- CsTlZrF6 (space group P312): DFT (PBEsol) bulk modulus B0 15 GPa
- YFe2Al10 (space group Cmcm): r2SCAN meta-GGA E_form -0.30 eV per atom
- Y5Mo2O12 (space group C2/m): r2SCAN+U stiffness coefficient c46 10.4 GPa
- Ca2AgAl7 (space group P-4m2): r2SCAN meta-GGA interband contribution to ε2 at 0.5 eV 27, interband contribution to ε2 at 0.75 eV 41, interband contribution to ε2 at 1 eV 31, interband contribution to ε2 at 1.25 eV 26, interband contribution to ε2 at 1.5 eV 29, interband contribution to ε2 at 2 eV 29
- LiP5 (space group No. 33): r2SCAN meta-GGA hole effective mass along the b axis 0.55 mₑ, mh* (∥ a) 0.81 mₑ, m*h,∥c 0.91 mₑ
- CaScBi (space group No. 139): r2SCAN+rVV10 spectral position of the reflectivity minimum 670 nm, minimum reflectance of the dip 27 %
- CrGeON (space group No. 129): r2SCAN+rVV10 nearest-neighbour bond length d(Cr–N) 1.93 Å, nearest-neighbour bond length d(Ge–O) 2.07 Å
- ScHf7Zr2 (space group No. 65): r2SCAN meta-GGA volume-normalized absorption cross section of a small nanosphere in water (400–700 nm) 14 μm²/μm³, volume-normalized absorption cross section of a small nanosphere in water (700–1350 nm) 5.2 μm²/μm³
- hexagonal Co(0001)/HfC(100) interface, lattice match 2: r2SCAN+rVV10 work of separation 3.02 J m-2, minimum atom–atom distance between film and substrate 1.97 Å, contact potential difference Φ(film) − Φ(substrate) 0.787 eV
- ZrAl3-type Pd3In (space group I4/mmm), at 600 K: r2SCAN meta-GGA median mean free path of heat-carrying phonons 3.1 nm, median vg (heat carriers) 2.1 km/s, median relaxation time of heat-carrying phonons 1.4 ps
- C16H12BrNO (space group No. 2): r2SCAN+rVV10 stiffness coefficient c11 12.0 GPa, stiffness coefficient c12 12.3 GPa, stiffness coefficient c13 10.5 GPa, stiffness coefficient c22 19.4 GPa, stiffness coefficient c23 10.8 GPa, stiffness coefficient c33 28.1 GPa
- tetragonal trirutile CrTa2O6: r2SCAN+U principal EFG component Vzz at the Cr site -5.41 ×10²¹ V/m², chromium electric field gradient (EFG) asymmetry parameter 0.35, modulus of the chromium nuclear quadrupole coupling e²Qq/h 19.6 MHz, position of the highest-frequency peak in the chromium NQR spectrum 10.0 MHz, principal EFG component Vzz at the Ta site -11.1 ×10²¹ V/m², tantalum electric field gradient (EFG) asymmetry parameter 0.59
- Ca2CdBi2 (space group No. 36): MACE-MPA-0 (machine-learned potential) volume 31.2 A^3/atom
- ordered Mg0.8Hg0.2Te (space group No. 166): PET-MAD-S 1.6 (machine-learned potential) (remark: without LO-TO splitting) top zone-centre optical mode 265 cm^-1
- WC(10-10)/CuCrO2(1-102) interface: r2SCAN+rVV10 minimum atom–atom distance between film and substrate 2.06 Å, interface dipole (ID) 0.48 eV
- a-Al2O3-HfO2-SiO2 (molar ratio 36.1:49:15): r2SCAN+rVV10 (remark: a learned potential made the glass) harmonic phonon specific heat at 500 K 0.529 J/g·K, harmonic phonon specific heat at 600 K 0.554 J/g·K
- Cs2FeCrS4 (space group No. 70): r2SCAN+rVV10 principal EFG component Vzz at the Cr site 2.88 ×10²¹ V/m², chromium electric field gradient (EFG) asymmetry parameter 0.21, modulus of the chromium nuclear quadrupole coupling e²Qq/h 10.4 MHz, position of the highest-frequency peak in the chromium NQR spectrum 5.25 MHz, principal EFG component Vzz at the S site -2.72 ×10²¹ V/m², sulfur electric field gradient (EFG) asymmetry parameter 0.87
- ZnNiCrO(PO4)2 (space group No. 62): r2SCAN+U me* 11.00 mₑ
- KUVCl6 (space group P-31c): r2SCAN+U+rVV10 me* 9.90 mₑ
- EuY2TaO7 (space group No. 63): r2SCAN meta-GGA nearest-neighbour bond length d(Ta–O) 1.97 Å, nearest-neighbour bond length d(Y–O) 2.20 Å, nearest-neighbour bond length d(Eu–O) 2.34 Å
- Y2CoAgO6 (space group No. 148): r2SCAN meta-GGA E_form -2.25 eV per atom
- BiCu2GaSe4 (space group No. 121): r2SCAN and r2SCAN+rVV10 largest linear electro-optic coefficient 2.27 pm/V, largest EO figure of merit n³r 76.8 pm/V, largest n³r divided by the dielectric constant along the field 4.53 pm/V
- Sr3MnN3 (space group No. 176): r2SCAN with spin–orbit coupling orbital moment per Mn atom (M ∥ c) -0.021 μB
- (001)-oriented V3CP surface (space group No. 63), outermost layer V, subsurface C: r2SCAN meta-GGA workfunction 4.01 eV